According to GGA-PBEsol, Zr2Ga3 (Cmcm, #63) has a unit cell volume (Z = 4) of 359.2 Å³.